Zr3In2Al in No. 123 | hybrid DFT (HSE06) | unit-cell volume 125.6 Å³ | number of formula units Z 1
Ba2Cd6BiSb in No. 38 | DFT-PBEsol | unit-cell volume (Z = 2) 570.8 Å³ | volume per atom 28.54 Å³
Ga2Ru in No. 123 | DFT-PBE | cell volume 51.74 Å³ | number of formula units Z 1
Li2TlAsSe4 in No. 121 | SevenNet-0 (machine-learned potential) (remark: doubtful: it relaxed to a cell whose proportions differ from the given one's by over 8%) | conventional cell volume (16 atoms) 412.2 Å³ | volume per atom 25.76 Å³
LaIrCuZn in No. 160 | PBEsol+U | unit cell volume (hexagonal axes, Z = 3) 231.5 Å³ | volume per atom 19.29 Å³
Mg2AuIn in No. 65 | r2SCAN+rVV10 | cell volume V (8 atoms) 155.7 Å³
NbP in No. 187 | MACE-MPA-0 (machine-learned potential) | unit cell volume 30.99 Å³ | number of atoms in the cell 2
Na8Mo2N4S3O in No. 1 | DFT (r2SCAN) | unit cell volume (Z = 1) 340.4 Å³
Ti2MnPtSb2 in R3m | DFT (r2SCAN) | unit cell volume (hexagonal axes) 346.3 Å³ | number of atoms in the cell 18
SnSe2 in No. 14 | r2SCAN+D3(BJ) | unit cell volume 765.7 Å³ | number of atoms in the cell 24
Ti6PtPd in No. 200 | r2SCAN+SOC | volume of the unit cell (Z = 1) 127.2 Å³
Mg7ZnO8 in No. 65 | DFT-PBEsol | cell volume 300.2 Å³ | number of formula units Z 2
MoReSe4 in No. 8 | PBE+D3(BJ) | unit cell volume (Z = 2) 233.7 Å³
Tl2ZnCl4 in No. 4 | DFT-PBE | cell volume (Z = 2) 448.2 Å³ | volume per atom 32.01 Å³
LiTiPtIn in F-43m | PET-OMat-S (machine-learned potential) | cell volume (16 atoms) 258.5 Å³ | volume per atom 16.16 Å³
EuCd2P2 in No. 164 | BLYP | unit cell volume 125.5 Å³ | number of formula units Z 1
Cs3VO4 in No. 62 | DFT (r2SCAN) | volume of the unit cell 741.1 Å³ | number of atoms in the cell 32
Ti4PdPt in P4/mmm | DFT (r2SCAN) | cell volume 95.34 Å³ | number of atoms in the cell 6
Ti4Ta4CrMo in No. 2 | HSE12 | unit cell volume (Z = 1) 167.1 Å³ | volume per atom 16.71 Å³
Rb4AuI3 in Cmmm | DFT (r2SCAN) | unit-cell volume (Z = 2) 779.5 Å³
Ag2HgSnTe4 in Amm2 | DFT (r2SCAN) | unit-cell volume 545.8 Å³ | number of atoms in the cell 16
MoReS2Se2 in P3m1 | PBE+D3(BJ) | cell volume V 108.8 Å³ | number of atoms in the cell 6
Cd2Sn3O8 in C2/m | DFT-PBEsol | volume of the unit cell 356.2 Å³ | number of formula units Z 2
BaSr2Zn in No. 139 | DFT-PBEsol | cell volume V 658.6 Å³ | number of formula units Z 4